Simulation summary

At the DFT-r2SCAN level, SrPdP [P6_3/mmc] shows a resistivity times mean free path along worst axis of 160 ×10⁻¹⁶ Ω m².

At the DFT-r2SCAN level, Ba3Rh2Ga9 [Immm] shows a states at the Fermi level of 0.35 per eV per atom.